First-principles data

SrSnO₃ (strontium stannate) (space group Cmcm, #63), silicon on the tin site, 1 in 6 by SOGGA (remark: doubtful: it includes the strain energy of another functional's geometry) → substitution energy E_sub -1.7 eV
Sc₂Cu₃Ga (space group R3̄m, #166), lithium on the gallium site, 1 in 4 by SG4 → substitution energy E_sub 1.6 eV
Fe₂Co (space group I4/mmm, #139), manganese on the cobalt site, 1 in 9 by PET-OMat-S (machine-learned potential) → substitution energy E_sub 0.5 eV
Ag₂CO₃ (silver carbonate) (space group P6̄, #174), silicon on the carbon site (site 1 of 3), 1 in 6 by GGA-PBEsol → substitution energy E_sub -1.8 eV